Calculated properties

Formula	Symmetry	Method	Remark	Result
cubic MgTiCo2	Fm-3m	r2SCAN meta-GGA	-	net magnetic moment per formula unit 0.00 μB
tetragonal CdZn4O5	P-4m2	HSE06 hybrid DFT	-	total spin moment 0.00 μB/formula unit
monoclinic ScVO4	P21	r2SCAN meta-GGA	-	total spin moment per formula unit 0.00 μB
rhombohedral K3Bi4Te8	R-3m	r2SCAN meta-GGA	-	net moment per formula unit 0.00 μB
Ba3CoSi2O8	P-3m1	PBE+U	-	magnetic moment 0.00 μB per formula unit
cubic LiPt7	Fm-3m	GGA-PBE	-	total magnetic moment 0.00 μB per formula unit
orthorhombic Rb2CrCl3F	Immm	r2SCAN+U+rVV10	-	total magnetic moment 0.00 μB/formula unit
tetragonal CoPtAl2	P4/mmm	r2SCAN meta-GGA	-	magnetic moment per formula unit 0.89 μB
orthorhombic Lu3Fe2Si3	Cmcm	GGA-PBEsol	-	total spin moment 0.00 μB/formula unit
rhombohedral Ti2TaIn2C2	R-3m	GGA-PBEsol	-	total magnetic moment 0.00 μB/formula unit
monoclinic MgMo2O7	P2/c	r2SCAN+U	-	total magnetic moment per formula unit 0.00 μB
SrZnAl2S5	I4/mcm	r2SCAN meta-GGA	-	net magnetic moment 0.00 μB/formula unit
Sc2ZrO5	P-1	r2SCAN meta-GGA	-	total spin moment per formula unit 0.00 μB
tetragonal Y5Sc3	P4mm	r2SCAN meta-GGA	-	total spin moment per formula unit 0.00 μB
triclinic Hf2MoO6	P-1	r2SCAN+U	the magnetic order is undecided	magnetic moment 2.00 μB per formula unit
monoclinic Pb5SiO4(PO4)2	P21/m	r2SCAN+rVV10	-	net magnetic moment 0.00 μB/formula unit
monoclinic LiTi2S4	C2/m	r2SCAN+rVV10	-	total spin moment 0.00 μB per formula unit
hexagonal CsTi2SbO6	P63	r2SCAN meta-GGA	-	magnetic moment per formula unit 0.00 μB
orthorhombic GdRuC4	Pbam	PBE+U	another spin order may be lower	total magnetic moment per formula unit 7.07 μB
triclinic RbBe3H7	P1	r2SCAN+rVV10	-	total spin moment 0.00 μB per formula unit
Sr3In4Pb	Cmcm	r2SCAN+rVV10	-	magnetic moment 0.00 μB/formula unit
K2Ti5N7	R-3m	r2SCAN meta-GGA	-	total magnetic moment 0.00 μB/formula unit
tetragonal NiGaAlO4	P4122	r2SCAN+U+rVV10	-	magnetic moment 0.00 μB/formula unit
tetragonal Li2Au2SnSb	P-4m2	GGA-PBEsol	-	net magnetic moment 0.00 μB/formula unit
tetragonal Ba2RhO4	I4/mmm	r2SCAN meta-GGA	the magnetic order is undecided	net magnetic moment per formula unit 1.13 μB
tetragonal MnB	I41/amd	r2SCAN meta-GGA	-	magnetic moment per formula unit 2.18 μB
rhombohedral MgGd3O	R-3m	SCAN+rVV10	-	net moment per formula unit 0.00 μB
orthorhombic Zn2NI	Pnma	vdW-DF-cx	-	net magnetic moment 0.00 μB per formula unit
MgNb3N4	Cmmm	r2SCAN meta-GGA	-	total spin moment 0.00 μB per formula unit
trigonal In2TeO6	P321	r2SCAN+rVV10	-	net moment per formula unit 0.00 μB
monoclinic RuVO2F6	P21	r2SCAN+U	-	net moment 0.00 μB per formula unit
hexagonal TbAu3In2	P63/mmc	r2SCAN meta-GGA	4f moments left out	magnetic moment 0.00 μB/formula unit